Computed values

Al2BAs2Sb in Imm2 by WC => unit cell volume (12 atoms) 254.8 Å³, volume per atom 21.24 Å³
wurtzite CdO by r2SCAN => unit cell volume (4 atoms) 65.00 Å³
Ni6PtV2 in C2/m, monoclinic by r2SCAN => unit cell volume (Z = 2) 205.6 Å³
Cs2O4PbZn2 in C2/m, monoclinic by r2SCAN => unit cell volume 340.3 Å³, number of formula units Z 2
Cr2Se3TeZn in Imm2, orthorhombic by r2SCAN => unit cell volume 620.2 Å³, number of atoms in the cell 28
O4SeTi in Pna21, orthorhombic by r2SCAN+rVV10 => unit cell volume 293.8 Å³, number of formula units Z 4
O6PbSrZr2 in P4/mmm, tetragonal by SCAN => unit cell volume (10 atoms) 142.8 Å³
CGeRu2Tb in Cmcm, orthorhombic by PET-OMat-S (machine-learned potential) => unit cell volume (Z = 4) 316.4 Å³
Cd5Ti7SnO20 in P1 by r2SCAN => unit cell volume 375.2 Å³, number of atoms in the cell 33
CdMgSe4Zn2 in I-42m, tetragonal by r2SCAN => unit cell volume 400.6 Å³, number of formula units Z 2, volume per atom 25.04 Å³
AlGaGeMgN4 in Ima2, orthorhombic by PBEsol => unit cell volume 365.4 Å³, number of atoms in the cell 32
BFeTa in P-62m, hexagonal by PBEsol => unit cell volume 95.91 Å³, number of formula units Z 3
body-centered cubic Au by PET-OMat-S (machine-learned potential) => unit cell volume 36.01 Å³, number of atoms in the cell 2
Cs4RbAu2Cl3 in P2/m by r2SCAN+rVV10 => unit cell volume 344.4 Å³, number of formula units Z 1
HfTiB4 in P6/mmm by PBEsol => unit cell volume 54.36 Å³, number of formula units Z 1, volume per atom 9.061 Å³
BaSe2 in I4/mmm, tetragonal by PET-OMAD-S+D3(BJ) (machine-learned potential) => unit cell volume (Z = 2) 175.6 Å³
Cu3BeS4 in I-42m by r2SCAN => unit cell volume 264.2 Å³, number of atoms in the cell 16
AlBa2NbO6 in P4/mmm, tetragonal by PBE => unit cell volume 131.4 Å³, number of formula units Z 1, volume per atom 13.14 Å³
AlO3Sc in R-3, rhombohedral by r2SCAN => unit cell volume (hexagonal axes, 30 atoms) 300.9 Å³
CNd2O5 in Cmcm, orthorhombic by r2SCAN => unit cell volume (32 atoms) 435.2 Å³, volume per atom 13.60 Å³
As2LuPZn3 in P-6m2, hexagonal by PBEsol+U => unit cell volume (Z = 1) 169.5 Å³
Te5VY2 in C2/m, monoclinic by r2SCAN+rVV10 => unit cell volume (32 atoms) 1011 Å³
AlFe7 in Im-3m, cubic by PBE => unit cell volume (16 atoms) 188.3 Å³, volume per atom 11.77 Å³
Co4GaGe3 in R3, rhombohedral by MACE-MPA-0 (machine-learned potential) => unit cell volume (hexagonal axes, 24 atoms) 297.4 Å³
Ge4STe3 in Pm, monoclinic by r2SCAN+rVV10 => unit cell volume 209.0 Å³, number of atoms in the cell 8
HgMo2Te4 in R-3m, rhombohedral by r2SCAN+rVV10 => unit cell volume (hexagonal axes) 552.7 Å³, number of formula units Z 3
m = 4 monophosphate tungsten bronze O8PW2 by r2SCAN+rVV10 => unit cell volume (Z = 4) 601.0 Å³
Al2NiPd6 in Fmmm, orthorhombic by PBEsol => unit cell volume 495.6 Å³, number of formula units Z 4
Cu2S2Sr in P-3m1, trigonal by rev-vdW-DF2 => unit cell volume 93.15 Å³, number of formula units Z 1
Al3LuO8Pb2 in Pn-3m, cubic by r2SCAN => unit cell volume 831.6 Å³, number of atoms in the cell 56
Eu2MoN4Nb in Pmma, orthorhombic by PBE => unit cell volume (16 atoms) 199.4 Å³
TaVN2 in Pmm2 by r2SCAN => unit cell volume (4 atoms) 39.05 Å³